DFT results

YMn3Ga9 in C2/m (on the lattice of YMn3Al9) was studied in DFT (r2SCAN), where its net moment equals 0.54 μB/atom. Within DFT (r2SCAN), Cs2MgGe4 in Imm2 is found to have a net moment of 0.00 μB/atom. VSnS3Se in Pm (on the lattice of TaSnS3Se) was studied in rev-vdW-DF2, where its net moment equals 0.08 μB/atom. Within DFT (r2SCAN), Ba5MnN5 in C2/m is found to have a net moment of 0.00 μB/atom. Within HSEsol, Pb2SbBr in R-3m is found to have a net moment of 0.00 μB/atom. Hf2RhIr in Cmcm was studied in DFT (r2SCAN), where its net moment equals 0.00 μB/atom. Within r2SCANh, CsNaSr6Nb16O32 in Pm is found to have a net moment of 0.00 μB/atom. Pt9Ag17Ge in R3m was studied in DFT (r2SCAN), where its net moment equals 0.00 μB/atom. Within DFT (r2SCAN), Rb3Ru2O8 in R-3m is found to have a net moment of 0.23 μB/atom. Within r2SCAN+rVV10, RbK3U2Te6 in C2/m is found to have a net moment of 0.33 μB/atom. LaMgSiN3 in Cc was studied in hybrid DFT (HSE06), where its net moment equals 0.00 μB/atom. Within r2SCANh, Mg2Ge3O8 in C2/m is found to have a net moment of 0.00 μB/atom.